Computed values

When As1 Ga2 P1 (space group P3m1) is calculated with SevenNet-0 (machine-learned potential), the unit cell volume (12 atoms) is 266.5 Å³. When CsCl-type SnSb (space group Pm-3m) is calculated with SCAN, the conventional cell volume is 53.72 Å³ and the number of formula units Z is 1. When Ca1 Ge1 Si4 (space group P-3m1) is calculated with PBEsol, the unit cell volume is 250.7 Å³ and the number of atoms in the cell is 12. When S5 Sb1 Sc1 Sn1 (space group P2_1/m) is calculated with r²SCAN+rVV10, the unit cell volume is 376.5 Å³, the number of atoms in the cell is 16 and the volume per atom is 23.53 Å³.